Calculated properties

According to r2SCAN+SOC, electrons in ZnCu$_2$SiSeS$_3$ (Cm) has a Seebeck coefficient α for a doping density of 1e+18/cm³ at 900 K of -479 uV/K, a Seebeck coefficient α for a doping density of 1e+19/cm³ at 900 K of -289 uV/K and a Seebeck coefficient α for a doping density of 1e+20/cm³ at 900 K of -159 uV/K.

According to DFT-r2SCAN, Li$_3$O (Pmmn) has a mean atomic volume of 11.6 Å³/atom.